{"formula": "rhombohedral GaTiBr₆", "sg": "R-3", "xc": "GGA-PBEsol", "E_f [eV atom⁻¹]": -1.08}
{"formula": "cubic Fe₄RuV", "sg": "F-43m", "xc": "GGA-PBEsol", "remark": "doubtful", "lowest ω_opt(Γ) (< 0 if imaginary) [cm⁻¹]": 96.20}
{"formula": "rhombohedral AlNi₃O₆", "sg": "R3", "case": "double counting: following, bands: pbesol, kelvin: 600", "xc": "PBEsol+DMFT at 600 K, paramagnetic", "computed energy gap of the paramagnetic state from dynamical mean-field theory [eV]": 0.0, "maximum persistent local moment μ_loc (one Cartesian component, paramagnetic DMFT) [μB]": 1.65, "largest instantaneous local magnetic moment along one axis from DMFT [μB]": 1.77}
{"formula": "tetragonal Sn₂FeNb", "sg": "I4mm", "xc": "r²SCAN", "density of electronic states at εF [per eV per atom]": 0.55}